When Ba2HfS4 (I4/mmm) is calculated with r²SCAN+rVV10 and r²SCAN, the electron Frohlich coupling is 1.58, the electron polaron binding is 54 meV, the electron polaron mass is 0.46 m_e, the hole Frohlich coupling is 2.79, the hole polaron binding is 96 meV and the hole polaron mass is 2.0 m_e.

We ran r²SCAN+rVV10 on V2O5 (#62) and found that its bulk modulus is 53 GPa. In the lab, V2O5 (Pmmn) shows a bulk modulus of 50 GPa.

When YAgSn (#216) is calculated with HSE06 hybrid DFT, the density of states within about 0.2 eV of the Fermi level is 0.095 states/eV per atom, the shear modulus (Hill average) is 38.20 GPa, the Young's modulus (Hill average) is 97.89 GPa, the elastic constant C11 is 115.5 GPa, the elastic constant C12 is 54.19 GPa and the elastic constant C44 is 44.24 GPa.

When Y2InN (#63) is calculated with r2SCAN meta-GGA, the density is 6.21 g/cm³, the energy above competing phases is 76 meV/atom, the cohesive energy is 5.08 eV/atom and the states at Fermi level is 0.31 per eV per atom.

We ran r²SCAN+rVV10 shifted to the HSE06 gap on K4ThSe4 (#12) and found that its calculated onset above band gap is 0.16 eV, its onset of direct absorption at 10 per μm is 3.48 eV, its direct absorption at 589 nm is 0.00 per μm and its efficiency of an ideal solar cell 0.5 μm thick by direct absorption is 6.5 %.

When the (11-20) CoNiCu2 surface (#187) (7.4 Å film) is calculated with MACE-MPA-0 (machine-learned potential), the surface energy is 1.95 J/m2.

We ran r2SCAN meta-GGA on La3NiAl3Sn2 (P-62m) and found that its reflectance (450 nm) is 52 %, its reflectance (550 nm) is 50 %, its reflectance (633 nm) is 53 % and its reflectance (650 nm) is 53 %.

When NaTa3O8 (#15) is calculated with r2SCAN meta-GGA, the net magnetic moment is 0.00 μB/atom.

When Y2CuAu3Al4 (#115) is calculated with r2SCAN meta-GGA, the formation energy is -0.71 eV/atom.

When AlSe (#187) (at 300 K) is calculated with r²SCAN+rVV10, the lattice thermal conductivity within one 100 nm grain (a) is 16 W/(m K), the lattice thermal conductivity within one 100 nm grain (b) is 16 W/(m K) and the lattice thermal conductivity within one 100 nm grain (c) is 0.86 W/(m K).

When a missing O atom in TiSn3O8 (#71) (site 8m at 0.24 0 0.19, in the growth that favours it most) is calculated with r²SCAN with HSE06 band edges (remark: further charges may be stable), the formation energy with Fermi level in mid gap is 0.37 eV.

We ran r2SCAN meta-GGA on Co2Zn11 (I-43m) and found that its calculated band gap is 0.00 eV.